First-principles data

| crystal | symmetry | case | theory | remark | E_form [eV] |
|---|---|---|---|---|---|
| Rh2PtCuAl8 intermetallic | C222, orthorhombic | neutral antisite Al on the Cu sublattice (AlCu), 48 atoms per supercell, pure elements as reference | HSE | doubtful: it includes the strain energy of another functional's geometry | 0.7 |
| ordered HfS1.6Se0.4 | P3m1, trigonal | neutral antisite Se on the S sublattice (SeS) (site 8 of 8), 45 atoms per supercell, pure elements as reference | r2SCAN+D3(BJ)-ATM | - | 0.5 |